Calculated properties

crystal; space group; system; functional; remark; result
tetragonal MnRhPdAl; I4̄m2, tetragonal; -; r²SCAN; -; net moment 0.00 μB/atom
tetragonal TiNi₄Al₅; P4/mmm, tetragonal; -; r²SCAN; -; "lattice constant a 2.858 Å; lattice constant c 15.38 Å; density 5.516 g/cm³; mean distance to the nearest neighbour 2.510 Å; shortest distance from Al to its first shell of neighbours 2.475 Å; longest distance from Al to its first shell of neighbours 2.479 Å"
monoclinic ordered ZrS₀.₅SeTe₀.₅; Cm, monoclinic; -; rVV10; -; lowest optical phonon at the zone centre (negative if imaginary) 60.31 cm⁻¹
Hf3NiRhAuAl3; P-6; -; r²SCAN; -; energy of formation -0.77 eV/atom
rhombohedral Sc₄PdGa₂Al; R3̄m, rhombohedral; -; r²SCAN; -; "interband ε2 (0.5 eV) 41; interband ε2 (0.75 eV) 28; interband ε2 (1 eV) 28; interband ε2 (1.25 eV) 23; interband ε2 (1.5 eV) 23; interband ε2 (2 eV) 18"
triclinic C₁₇H₉Cl₂NO₃Pb; P1̄, triclinic; -; r2SCAN+rVV10; -; "elastic constant (C45) -3.9 GPa; elastic constant (C46) -3.8 GPa; elastic constant (C56) 3.3 GPa"
trigonal ordered WS₀.₅SeTe₀.₅; P3m1, trigonal; biaxially strained by +1.6% in the (0001) plane; optB86b-vdW; -; volume 21.5 Å³/atom
tetragonal Ba₂ZrSe₄; I4/mmm, tetragonal; -; r2SCAN+rVV10; without LO-TO splitting; top optical phonon 249 cm-1
tetragonal Zr₂Fe₂Ga; P4/mbm, tetragonal; -; r²SCAN; -; "elastic constant (C11) 178 GPa; elastic constant (C12) 58.2 GPa; elastic constant (C13) 105 GPa; elastic constant (C33) 136 GPa; elastic constant (C44) 58.4 GPa; elastic constant (C66) 56.9 GPa"
monoclinic ZrSnSSe₃; Cm, monoclinic; -; HISS; doubtful; theoretical smallest direct gap 1.038 eV
monoclinic C₆H₆CdN₈O₄ (001); C2/c, monoclinic; terminated by O (out of CO₂N₂), with CON₂ (out of CO₂N₂), H, CNH, NH, CdC₂, NH, CNH, H and CO₂N₂ beneath, from the bulk band edges; HSE06; -; surface ionization energy 8.56 eV
monoclinic Hg₃ZrS₂Cl₆; P2₁/c, monoclinic; -; r2SCAN+rVV10; -; "highest phonon frequency 357 cm-1; highest longitudinal phonon frequency at gamma 357 cm-1; mean phonon frequency 158 cm-1; Debye temperature of the mean phonon frequency 302 K; widest phonon gap 70 cm-1; zero point energy 29.3 meV/atom"
monoclinic Au₃Al₂RhS₆; C2/m, monoclinic; -; evGW@r2SCAN; -; theoretical band gap 2.72 eV
cubic Ag₃Ge₅P₆; I4̄3m, cubic; -; r²SCAN; -; bulk modulus 73 GPa
trigonal MgBeMo₃O₈; P3m1, trigonal; temperature: 300; r²SCAN; -; lattice thermal conductivity along c at 300 K by the Boltzmann equation in r2SCAN 14.23 W/(m K)
tetragonal CaLa₂Pd₄Ge₃; P4̄m2, tetragonal; -; r²SCAN; -; "wavelength (dip in reflectance) 410 nm; reflectance (dip in reflectance) 39 %"
tetragonal V₂Co₂GaSb; I4̄2d, tetragonal; -; r²SCAN; -; "gap slope with pressure 1.9 meV/GPa; theoretical gap slope with log volume -0.33 eV; theoretical least direct gap slope with log volume -0.33 eV; hydrostatic bulk modulus 172 GPa"
Eu3Si6O9N4; P3; -; r²SCAN; -; "shear modulus 58 GPa; Young's modulus 142 GPa"
tetragonal NiZnGa₄; P4/mcc, tetragonal; -; r²SCAN; -; "quadrupole coupling size (Zn) 4.43 MHz; highest NQR line (Zn) 1.33 MHz; field gradient Vzz (Ga) -6.41 ×10²¹ V/m²; field gradient's asymmetry (Ga) 0.16; quadrupole coupling size (Ga) 26.5 MHz; highest NQR line (Ga) 13.3 MHz"
Ta₃La on an a-HfSiO₄ substrate; -; -; r2SCAN with HSE06 band edges; "a learned potential made the glass; doubtful"; hole barrier 5.059 eV
orthorhombic Hf₃C₂N (010); Immm, orthorhombic; Hf₃C₂N-terminated, with Hf₃C₂N beneath; r²SCAN; -; surface energy 1.76 J/m2
monoclinic Sr₂InTaO₆; C2/m, monoclinic; neutral V_Sr, Sr-rich growth conditions; r²SCAN; -; change of net moment 0.0 μB
triclinic Bi₄O₇; P1̄, triclinic; Hᵢ, Δμ from equilibrium with the host's decomposition products; r2SCAN with HSE06 band edges; further charges may be stable; formation energy with Fermi level in mid gap 0.49 eV
triclinic Mg₂BeHgZn₂Te₃S₃; P1, triclinic; -; PBEsol; doubtful; static permittivity 11.1
tetragonal Ta₂TiO₆ (001); P4₂/mnm, tetragonal; thickness t = 4.4 Å; r²SCAN; -; "mean distance to the nearest neighbour 1.903 Å; distance between the film's outermost nuclei 2.829 Å; shortest distance between two atoms 1.874 Å"
monoclinic LiLaIn₂Cl₆; C2/m, monoclinic; -; r2SCAN+rVV10; -; distance to the next valence band 0.00 eV
tetragonal Ca₂ScRh₇As₃; I4̄m2, tetragonal; -; r²SCAN; -; "states at the Fermi level per eV per atom of its element (Ca 3d) 0.24; states at the Fermi level per eV per atom of its element (Sc 3d) 0.70; states at the Fermi level per eV per atom of its element (Rh 4d) 0.77; states at the Fermi level per eV per atom of its element (As 4s) 0.047; states at the Fermi level per eV per atom of its element (As 4p) 0.46"
orthorhombic Zr₃CuN; Cmcm, orthorhombic; -; BEEF-vdW; -; energy of formation -0.83 eV/atom
rhombohedral Sr₂CaGa₂; R3̄m, rhombohedral; -; r²SCAN; -; "shear modulus 13.4 GPa; Young's modulus 34.8 GPa; Poisson ratio 0.30; density 3.86 g/cm³; hydrostatic bulk modulus 29.4 GPa; universal anisotropy index 1.3"
rock-salt ytterbium phosphide; -; -; rVV10; -; energy of formation -1.23 eV/atom
Cu3Si; P63/mmc; (11-20) surface; r²SCAN; -; work function 4.66 eV
monoclinic NaCaTaS₄; P2₁/m, monoclinic; -; r2SCAN+rVV10; -; cohesive energy with spin-orbit coupling 4.88 eV/atom